Formula & Symmetry & Case & Functional & Result \\
\hline
Cr$_{2}$MoSi & P4$_{2}$/mmc & - & r²SCAN & maximum spin moment within an atomic sphere 1.85 Bohr magnetons \\
In$_{4}$Sb$_{2}$S$_{9}$ & P$\bar{3}$c1 & temperature: 300, bands: hse06, doping: 19 & Boltzmann transport with scattering in proportion to the density of states (r²SCAN's bands fitted to HSE06's, with spin-orbit coupling) & Seebeck coefficient at 300 K and an electron concentration of 10¹⁹ cm⁻³ (scattering rate proportional to the DOS) -166 uV/K; Seebeck coefficient at 300 K and a hole concentration of 10¹⁹ cm⁻³ (scattering rate proportional to the DOS) 451 uV/K \\